Formula	Space group	System	Functional	Remark	Result
zincblende cadmium(II) telluride	No. 216	silver replacing cadmium next to phosphorus replacing tellurium	r2SCAN meta-GGA	a lower state of Ag_Cd–P_Te(+1) may be missing	metastable transition level above valence band (+2/+1) -0.11 eV
beta-gallium sesquioxide	-	aluminum replacing gallium next to carbon replacing oxygen	HSE06 hybrid DFT	Al_Ga–C_O(+4) has rearranged away from the named sites	metastable transition level above valence band (+4/+3) 2.32 eV; metastable transition level below conduction band (+4/+3) 1.87 eV